Simulation summary

- Ca2Zn10Al (space group Pnnm): r²SCAN E above hull 60 meV/atom, cohesive energy per atom 1.93 eV per atom, DOS(EF) 0.25 per eV per atom, bare electronic specific heat coefficient γ 7.5 mJ/(mol K²), mass per unit volume 5.48 g/cm3
- ScZr2Rh (space group I4/mmm): r²SCAN E above hull 96 meV/atom, cohesive energy per atom 5.65 eV per atom, DOS(EF) 1.17 per eV per atom, bare electronic specific heat coefficient γ 11.00 mJ/(mol K²), mass per unit volume 6.80 g/cm3
- Sn2Al3AuLa3 (space group P-62m): r²SCAN E above hull 113 meV/atom, cohesive energy per atom 4.31 eV per atom, DOS(EF) 0.48 per eV per atom, bare electronic specific heat coefficient γ 10.17 mJ/(mol K²), mass per unit volume 6.74 g/cm3, formation energy with SOC -0.707 eV per atom
- RhBa5P (space group P2_1/m): r2SCAN+rVV10 E above hull 64 meV/atom, cohesive energy per atom 3.43 eV per atom, DOS(EF) 0.43 per eV per atom, bare electronic specific heat coefficient γ 7.14 mJ/(mol K²), mass per unit volume 4.36 g/cm3